Within rev-vdW-DF2, an isolated sheet of Sn₂S₃Te in C2/m (1L nanosheet) is found to have a surface ionization potential of 6.21 eV.
Fe₃MnB₄ in Pm was studied in r²SCAN, where its bulk modulus K equals 216 GPa.